Calculated properties

Formula, Symmetry, Theory, Result
Na2ReO3, P21/m, r²SCAN+rVV10, unit cell volume 257.3 Å³; number of formula units Z 4; volume per atom 10.72 Å³
sodium lithium telluride NaLiTe, Pnma, r²SCAN+rVV10, unit cell volume 289.2 Å³; number of atoms in the cell 12; volume per atom 24.10 Å³
stannic oxide, C2/m, DFT-r2SCAN, unit cell volume (42 atoms) 519.5 Å³; volume per atom 12.37 Å³
CdHgSSe, Ima2, DFT-PBEsol, unit cell volume 859.2 Å³; number of formula units Z 8
ZrOSe, F-43m, MACE-MPA-0 (machine-learned potential), unit cell volume 220.4 Å³; number of atoms in the cell 12
Mo6InS8, R-3, GFN1-xTB (tight binding), "unit cell volume (hexagonal axes, Z = 3) 807.9 Å³; volume per atom 17.95 Å³"
hafnium zirconate, Cmmm, SevenNet-0 (machine-learned potential), unit cell volume (12 atoms) 156.4 Å³
cadmium tin sulfide Cd4SnS5, I4/mmm, MS0, unit cell volume (Z = 2) 425.2 Å³; volume per atom 21.26 Å³